crystal	space group	functional	result	experiment
TiW3	Fm-3m	r2SCAN, fully quasi-harmonic	mean linear thermal expansion at 300 K in the full quasi-harmonic approximation by r2SCAN 5.4 10⁻⁶/K	-
tetragonal LuPtScZn	P4/nmm, No. 129	r2SCAN, fully quasi-harmonic	mean linear thermal expansion at 300 K in the full quasi-harmonic approximation by r2SCAN 14.3 10⁻⁶/K	-
monoclinic Ca<sub>2</sub>LaO<sub>6</sub>Sb	Pc, No. 7	r²SCAN	mean linear thermal expansion at 300 K in the full quasi-harmonic approximation by r2SCAN 8.8 10⁻⁶/K; share of the positive part of the expansion at 300 K that modes with a negative Grüneisen parameter cancel, by r2SCAN 0.0 %	-
hexagonal B<sub>2</sub>Ru<sub>3</sub>Tm	P6/mmm, No. 191	r²SCAN	mean linear thermal expansion at 300 K in the full quasi-harmonic approximation by r2SCAN 10.3 10⁻⁶/K	-
calcite-type AlBO<sub>3</sub>	R-3c, No. 167	r2SCAN, fully quasi-harmonic	mean linear thermal expansion at 300 K in the full quasi-harmonic approximation by r2SCAN 5.4 10⁻⁶/K	-
cubic ReTa	Pm-3m, No. 221	r2SCAN, fully quasi-harmonic	mean linear thermal expansion at 300 K in the full quasi-harmonic approximation by r2SCAN 4.7 10⁻⁶/K	-
TmCo3B2	P6/mmm	r²SCAN	mean linear thermal expansion at 300 K in the full quasi-harmonic approximation by r2SCAN 8.3 10⁻⁶/K; share of the positive part of the expansion at 300 K that modes with a negative Grüneisen parameter cancel, by r2SCAN 0.0 %	-
MoAlSi	P3212	r²SCAN	mean linear thermal expansion at 300 K in the full quasi-harmonic approximation by r2SCAN 7.4 10⁻⁶/K; share of the positive part of the expansion at 300 K that modes with a negative Grüneisen parameter cancel, by r2SCAN 0.0 %	MoAlSi (TaSi2 type, P6222): linear thermal expansion coefficient 10.8 10⁻⁶/K (along c, mean up to 800 C, X-ray lattice parameters)
monoclinic AlO<sub>4</sub>Ta	C2/m, No. 12	r²SCAN	mean linear thermal expansion at 300 K in the full quasi-harmonic approximation by r2SCAN 3.4 10⁻⁶/K; share of the other modes' expansion at 300 K that stiffening modes cancel, by r2SCAN 12 %	-
beta-BeO	-	r2SCAN, fully quasi-harmonic	mean linear thermal expansion at 300 K in the full quasi-harmonic approximation by r2SCAN 4.7 10⁻⁶/K	BeO (zincite (ZnO) type, P63mc): linear thermal expansion coefficient 8 10⁻⁶/K (298 to 573 K)